Computed values

MoO(P2O7) (P21/c) was studied in r2SCAN shifted to the HSE06 gap, where its onset of direct absorption at 1 per μm equals 3.14 eV, its computed onset above band gap equals 0.00 eV, its onset of direct absorption at 10 per μm equals 3.18 eV, its direct absorption at 589 nm equals 0.00 per μm and its efficiency of an ideal solar cell 0.5 μm thick by direct absorption equals 3.1 %. BaIn₂Bi₂ (P6₃/mmc) was studied in r2SCAN+rVV10, where its computed band gap with spin-orbit coupling equals 0.16 eV. ZrV₄Mo₅ (P4/mmm) was studied in DFT-r2SCAN, where its unscreened plasma energy of free electrons equals 6.19 eV, its least unscreened plasma energy over polarisations equals 4.54 eV, its lowest plasmon equals 11.10 eV, its plasmonic quality −ε1/ε2 at 633 nm equals 0.16, its sunlight absorbed by an opaque piece equals 32 % and its daylight through a 10 nm film equals 15 %. C₁₀H₁₂MnN₂O₆ (C2/c) was studied in r2SCAN+rVV10, where its electrons per atom (filled shells, C 2p) equals 2.5, its band centre from the valence band top (filled shells, C 2p) equals -6.37 eV, its electrons per atom (filled shells, O 2p) equals 4.8 and its band centre from the valence band top (filled shells, O 2p) equals -4.61 eV.